Computed values

Formula	Space group	Functional	Unit cell volume [Å³]	Number of atoms in the cell
CaAl2Si2O8	P-3c1	PBE0	334.6	26
LaGa$_3$Ge	Cmcm	r²SCAN	418.8	20